First-principles data

Within r2SCAN, the Mg-Rh compound Mg6Rh [Cmcm] is found to have a field gradient Vzz (Rh) of 2.85 ×10²¹ V/m² and a field gradient's asymmetry (Rh) of 0.64.
Within r2SCAN, the Sr-Pd-Zn compound SrPd2Zn4 [P4_2/mnm] is found to have a field gradient Vzz (Sr) of -4.24 ×10²¹ V/m², a field gradient's asymmetry (Sr) of 0.81, a quadrupole coupling size (Sr) of 31.3 MHz, a highest NQR line (Sr) of 4.92 MHz, a field gradient Vzz (Pd) of 12.1 ×10²¹ V/m² and a field gradient's asymmetry (Pd) of 0.30.
Within r2SCAN, the Ta-Nb-Mo compound TaNb3Mo [Cm] is found to have a field gradient Vzz (Ta) of 4.44 ×10²¹ V/m², a field gradient's asymmetry (Ta) of 0.89, a quadrupole coupling size (Ta) of 340 MHz, a highest NQR line (Ta) of 66.7 MHz, a field gradient Vzz (Mo) of -1.05 ×10²¹ V/m² and a field gradient's asymmetry (Mo) of 0.15.
the sodium lithium plutonium sulfide NaLiPuS3 [P2_1/m] was studied in r2SCAN, where its field gradient Vzz (Na) equals -0.24 ×10²¹ V/m², its field gradient's asymmetry (Na) equals 0.97, its quadrupole coupling size (Na) equals 0.610 MHz, its highest NQR line (Na) equals 0.349 MHz, its field gradient Vzz (Li) equals 0.067 ×10²¹ V/m² and its field gradient's asymmetry (Li) equals 0.17.